With r2SCAN+rVV10, we obtain for C6H18Cl2MnN18O4 (P3, no. 143) a mean Bader atomic volume of manganese of 10.8 Å³, a mean Bader atomic volume of carbon of 6.4 Å³, a mean Bader atomic volume of oxygen of 15.9 Å³, a mean Bader atomic volume of nitrogen of 13.1 Å³, a mean Bader atomic volume of hydrogen of 3.8 Å³ and a mean Bader atomic volume of chlorine of 19.1 Å³. Calculations on Y5AlGe2 (I4/mcm) with r²SCAN yield a mean Bader atomic volume of yttrium of 19.5 Å³, a mean Bader atomic volume of aluminum of 44.4 Å³ and a mean Bader atomic volume of germanium of 32.6 Å³. Calculations on Ba2CuZn7 (P-4m2) with r²SCAN yield a mean Bader atomic volume of barium of 26.8 Å³, a mean Bader atomic volume of copper of 18.9 Å³ and a mean Bader atomic volume of zinc of 20.5 Å³. With r²SCAN, we obtain for TiCo4Pt (F-43m, no. 216) a mean Bader atomic volume of titanium of 9.6 Å³, a mean Bader atomic volume of cobalt of 11.3 Å³ and a mean Bader atomic volume of platinum of 19.4 Å³.